With r2SCAN, we obtain for cubic ZnLi2Ge in F-43m, #216 an average Bader volume of Li of 3.5 Å³, an average Bader volume of Zn of 19.3 Å³ and an average Bader volume of Ge of 30.4 Å³.
Calculations on rhombohedral PtPd2Sr4 in R-3m, #166 with r2SCAN yield an average Bader volume of Sr of 21.5 Å³, an average Bader volume of Pd of 42.1 Å³ and an average Bader volume of Pt of 34.0 Å³.
With r2SCAN, we obtain for tetragonal RuNi2Y3 in P4/mmm, #123 an average Bader volume of Y of 15.2 Å³, an average Bader volume of Ni of 22.3 Å³ and an average Bader volume of Ru of 25.3 Å³.
Calculations on monoclinic Y4CTe2 in C2/m, #12 with r2SCAN+rVV10 yield an average Bader volume of Y of 18.7 Å³, an average Bader volume of C of 20.4 Å³ and an average Bader volume of Te of 39.2 Å³.
With r2SCAN, we obtain for monoclinic Pt8La3Ge3 in C2/m, #12 an average Bader volume of La of 19.7 Å³, an average Bader volume of Pt of 21.4 Å³ and an average Bader volume of Ge of 14.3 Å³.
With r2SCAN, we obtain for cubic GaIrMnNb in F-43m, #216 an average Bader volume of Nb of 13.5 Å³, an average Bader volume of Mn of 11.9 Å³, an average Bader volume of Ir of 21.2 Å³ and an average Bader volume of Ga of 13.2 Å³.
Calculations on orthorhombic Ga6Cr2Hf3 in Pmmn, #59 with r2SCAN yield an average Bader volume of Hf of 15.2 Å³, an average Bader volume of Cr of 13.4 Å³ and an average Bader volume of Ga of 18.5 Å³.
Calculations on monoclinic CuK2Te2 in C2/m, #12 with r2SCAN+rVV10 yield an average Bader volume of K of 22.7 Å³, an average Bader volume of Cu of 20.4 Å³ and an average Bader volume of Te of 49.2 Å³.
Calculations on CrFeIr2 in Pmmm with r2SCAN yield an average Bader volume of Cr of 9.3 Å³, an average Bader volume of Fe of 9.7 Å³ and an average Bader volume of Ir of 17.2 Å³.
With r2SCAN, we obtain for cubic Ga2Rh3La5 in I213, #199 an average Bader volume of La of 24.4 Å³, an average Bader volume of Rh of 27.1 Å³ and an average Bader volume of Ga of 22.3 Å³.
Calculations on SrAgSi2 in Cmcm with r2SCAN yield an average Bader volume of Sr of 18.5 Å³, an average Bader volume of Ag of 20.7 Å³ and an average Bader volume of Si of 22.8 Å³.
With r2SCAN, we obtain for rhombohedral Zn17CaBa in R3m, #160 an average Bader volume of Ba of 23.9 Å³, an average Bader volume of Ca of 14.5 Å³ and an average Bader volume of Zn of 16.3 Å³.
With r2SCAN+rVV10, we obtain for triclinic C17H15NO2 in P-1, #2 an average Bader volume of C of 10.2 Å³, an average Bader volume of H of 6.3 Å³, an average Bader volume of O of 15.7 Å³ and an average Bader volume of N of 10.9 Å³.
Calculations on monoclinic Mn2WV6 in C2/m, #12 with r2SCAN yield an average Bader volume of V of 11.6 Å³, an average Bader volume of W of 17.8 Å³ and an average Bader volume of Mn of 13.9 Å³.
With r2SCAN, we obtain for monoclinic Zn3AuMg in P21/m, #11 an average Bader volume of Mg of 6.4 Å³, an average Bader volume of Au of 27.0 Å³ and an average Bader volume of Zn of 16.5 Å³.
With r2SCAN+rVV10, we obtain for K3Ac2NpSe6 in C2/m an average Bader volume of K of 22.0 Å³, an average Bader volume of Ac of 26.0 Å³, an average Bader volume of Np of 22.9 Å³ and an average Bader volume of Se of 42.1 Å³.
With r2SCAN, we obtain for monoclinic Al3Ni7 in C2/m, #12 an average Bader volume of Ni of 13.6 Å³ and an average Bader volume of Al of 5.2 Å³.
Calculations on tetragonal Sn2Al2KRb in P4mm, #99 with r2SCAN yield an average Bader volume of Rb of 31.8 Å³, an average Bader volume of K of 24.7 Å³, an average Bader volume of Al of 17.6 Å³ and an average Bader volume of Sn of 48.3 Å³.
Calculations on monoclinic NHS2O4F2 in P21, #4 with r2SCAN+rVV10 yield an average Bader volume of N of 13.4 Å³, an average Bader volume of H of 2.2 Å³, an average Bader volume of S of 3.9 Å³, an average Bader volume of O of 17.8 Å³ and an average Bader volume of F of 14.8 Å³.
Calculations on tetragonal InCuPd2 in P4/mmm, #123 with r2SCAN yield an average Bader volume of Pd of 17.0 Å³, an average Bader volume of Cu of 12.3 Å³ and an average Bader volume of In of 14.7 Å³.
Calculations on orthorhombic Al3Pd4La2 in Cmce, #64 with r2SCAN yield an average Bader volume of La of 21.2 Å³, an average Bader volume of Pd of 24.8 Å³ and an average Bader volume of Al of 10.6 Å³.
With r2SCAN, we obtain for LiPdH in P4/mmm an average Bader volume of Li of 3.4 Å³, an average Bader volume of Pd of 22.9 Å³ and an average Bader volume of H of 4.0 Å³.
With r2SCAN, we obtain for monoclinic Zn5Pd3Y2 in C2/c, #15 an average Bader volume of Y of 16.0 Å³, an average Bader volume of Pd of 21.3 Å³ and an average Bader volume of Zn of 16.2 Å³.
Calculations on rhombohedral AuPt2Ge4 in R-3m, #166 with r2SCAN yield an average Bader volume of Pt of 21.0 Å³, an average Bader volume of Au of 22.6 Å³ and an average Bader volume of Ge of 16.1 Å³.